Calculations on AlScGe2O7 [C2] with TASK yield a calculated minimum vertical band gap of 6.106 eV. Calculations on tetragonal BeIn2SiN4 [I-42m] with DD-r2SCANH yield a calculated minimum vertical band gap of 2.835 eV. With HSE06, we obtain for monoclinic CsAlS2 [C2/c] (+2.4% uniaxial strain along [010]) a calculated minimum vertical band gap of 4.382 eV. With vdW-DF-C09, we obtain for C4H5N3O5 [P-1] a calculated minimum vertical band gap of 2.522 eV. Calculations on GaBP2 [P3m1] (+2.4% biaxial strain in the (10-10) plane) with WC (remark: doubtful: the gap is so narrow that the bands may be crossed or inverted) yield a calculated minimum vertical band gap of 0.871 eV. With HSE06, we obtain for rhombohedral Sb2S2Te [R3m] a calculated minimum vertical band gap of 1.050 eV. Calculations on Tl2NbSCl5 [I4mm] with LAK yield a calculated minimum vertical band gap of 2.390 eV. Calculations on monoclinic HfZr2TiO8 [Pm] with GW (G0W0 from PBE) yield a calculated minimum vertical band gap of 5.855 eV.